Simulation summary

crystal  symmetry  method  surface energy [J/m2]
(01-15)-oriented VTiO₃ surface  R-3, No. 148  DFT (r2SCAN)  1.5